Calculations on high-temperature barium metasilicate with DFT (r2SCAN) yield a shear modulus of 31.4 GPa, a Young's modulus of elasticity of 80.4 GPa, a Poisson ratio (ν) of 0.28, a mass per unit volume of 4.41 g/cm^3, a K of 59.4 GPa and a universal anisotropy index A^U of 0.57. When it is measured, the density is 4.399 g/cm³ (orthorhombic, 298 K).